We ran r²SCAN on the Sr-Ga-Al compound Sr3Ga3Al8 (Immm) and found that its states at the Fermi level per eV per atom of its element (Sr 4d) is 0.37, its states at the Fermi level per eV per atom of its element (Ga 4s) is 0.12, its states at the Fermi level per eV per atom of its element (Ga 4p) is 0.22 and its states at the Fermi level per eV per atom of its element (Al 3p) is 0.26.
When the Y-Mg compound Y2Mg7 (R-3m) is calculated with r²SCAN, the states at the Fermi level per eV per atom of its element (Y 4d) is 1.69.